DFT-PBEsol predicts that the (101) surface of TaCoAs2 (space group Pnma) (no spin) has a work function of 4.38 eV. DFT-r2SCAN gives a Ti2FeIr(110) slab (space group Fm-3m, cubic) (4.3 Å slab) (remark: doubtful) a work function of 4.30 eV. DFT-r2SCAN predicts that the (101) surface of AcSnO (space group P4/nmm) has a work function of 3.10 eV. r2SCAN+rVV10 predicts that a Pt3Zn2Ga(103) slab (space group P4/mmm, tetragonal) has a work function of 5.02 eV. DFT-r2SCAN predicts that a Mo3Pd2N(111) slab (space group P4_132, cubic) (Mo3N termination above Pd) has a work function of 4.16 eV. DFT-r2SCAN gives the (101) surface of Tm2Mn3Si5 (space group P4/mnc) (ending in Tm2Si2 over 2 Si) a work function of 3.73 eV. DFT-r2SCAN predicts that a DyTl(321) slab (space group Pm-3m, cubic) has a work function of 3.51 eV. DFT-r2SCAN predicts that a Zr5Sb3P(0001) slab (space group P6_3/mcm, hexagonal) (Zr3Sb3 termination above Zr2P) has a work function of 3.78 eV.